Calculated properties

Within DFT (PBE), the nickel oxide Ni$_3$O$_4$ (Fd$\bar{3}$m, cubic) is found to have a total magnetic moment of 0.00 μB/formula unit.
the lithium ytterbium erbium fluoride Li$_2$YbErF$_8$ (I$\bar{4}$, tetragonal) was studied in hybrid DFT (HSE06) (remark: 4f moments left out; another spin order may be lower), where its net magnetic moment equals 3.0 μB/formula unit.
Within DFT (r2SCAN), the barium gallium germanide Ba$_8$GaGe$_2$ (C2/m, monoclinic) is found to have a magnetic moment per formula unit of 0.00 μB.
Within r2SCAN+U, MgCrSF$_5$ (P1, triclinic) is found to have a total spin moment of 0.00 μB per formula unit.